Computed values

Compound; Symmetry; System; Functional; Surface energy γ [J/m²]
manganese fluosilicate (MnSiF6); R-3; (01-12) face; r²SCAN+U; 0.4
Cr3 Se2 Te1; Cmcm; (150) face; r²SCAN+rVV10; 0.7